DFT (LDA) predicts that rhombohedral Pb3ZnSe2Te2 (R3m, #160) (remark: doubtful: it includes the strain energy of another functional's geometry) has a ΔE_f of -0.36 eV per atom. DFT-r2SCAN predicts that orthorhombic LiNiPt2 (Cmmm, #65) has a ΔE_f of -0.39 eV per atom. DFT-r2SCAN predicts that Cu on Ga's site next to interstitial Li in zinc-blende GaAs (F-43m) has an acceptor ionization energy (0/-) of 0.13 eV. DFT-r2SCAN predicts that Au4InBi (Cmcm) has a magnitude of the Bi quadrupole coupling constant of 99.8 MHz and a highest zero-field quadrupole resonance frequency of the Bi nuclei of 16.6 MHz. DFT-r2SCAN gives tetragonal Ti4TaRh3 (P4/mmm, #123) an unscreened free-electron (Drude) plasma energy of 4.36 eV, a smallest principal value of unscreened ħω_p of 2.54 eV, a lowest plasmon energy of 12.22 eV, a solar-weighted absorptance of an optically thick sample of 40 %, a visible transmittance T_vis at a film thickness of 10 nm of 26 % and a width of the energy range where the principal components of Re ε differ in sign of 0.00 eV. r2SCAN+SOC gives holes in Ag2CuVTe4 (P-42m) (remark: The undoped crystal's own electrons and holes change the coefficient by 10 μV/K or more up to 10¹⁸ per cm³ at 600 K and up to 10¹⁹ at 900 K, and the second set's often at heavier doping and lower temperature too. Those values hang on the gap, and on giving electrons and holes the same relaxation time. r2SCAN usually makes a gap too narrow) a peak thermoelectric power factor per relaxation time at room temperature of 6.9 ×10¹⁰ W/(m K² s), a peak thermoelectric power factor per relaxation time at 600 K of 21 ×10¹⁰ W/(m K² s) and a peak thermoelectric power factor per relaxation time at 900 K of 35 ×10¹⁰ W/(m K² s). r2SCAN+rVV10 gives Ag4AuTe5 (I4/m) a L* (CIELAB colour) of 78, a CIELAB a* of 20, a color parameter b* of 37 and a chroma in the CIE L*a*b* colour space of 42. DFT-r2SCAN gives cubic YCu3Pt4O12 (Im-3, #204) a shortest Cu–O bond length of 1.96 Å, a shortest Pt–O bond length of 2.03 Å and a shortest Y–O bond length of 2.58 Å.